First-principles data

crystal; symmetry; system; theory; remark; result
W0.75Pt0.25Se2; P63/mmc; random-alloy phase; r2SCAN+rVV10; The cell didn't keep the structure that is given, since its atoms lie 0.35 Å (rms) from their sites, so its values are those of a distorted form; "mean W–Se bond distance in the given structure 2.55 Å; mean Pt–Se bond distance in the given structure 2.69 Å"
SrZr0.625Sn0.375O3; I4/mcm; random-alloy phase; r2SCAN; The cell didn't keep the structure that is given, since the atoms of one kind of site moved 0.33 Å together, so its values are those of a distorted form; "mean Zr–O bond distance in the given structure 2.09 Å; mean Sn–O bond distance in the given structure 2.07 Å"
Ga0.633As0.367P; F-43m; random alloy; r2SCAN; The cell didn't keep the structure that is given, since its atoms moved up to 0.9 Å from their sites and it was strained by 7%, so its values are those of a distorted form; "mean Ga–P bond distance in the given structure 2.38 Å; mean As–P bond distance in the given structure 2.53 Å"
(Cu0.625In0.375)2O; Pn-3m; random-alloy phase; r2SCAN; The cell didn't keep the structure that is given, since its atoms moved up to 2.3 Å from their sites and it was strained by 8%, so its values are those of a distorted form; "mean Cu–O bond distance in the given structure 1.87 Å; mean In–O bond distance in the given structure 2.52 Å"